crystal & symmetry & method & result \\
\hline
TiNbCo$_2$Si$_2$ & P2$_1$/m & PET-OMat-S (machine-learned potential) & unit cell volume (12 atoms) 159.1 Å³ \\
chalcopyrite ZnGeAs2 & I-42d & r²SCAN+rVV10 & unit cell volume 356.3 Å³; number of formula units Z 4; volume per atom 22.27 Å³ \\
Na2AlGaS3Te & P1 & r²SCAN & unit cell volume (8 atoms) 200.1 Å³ \\
ScAuSn & Pnma & PET-MAD-S 1.6 (machine-learned potential) & unit cell volume 254.6 Å³; number of atoms in the cell 12 \\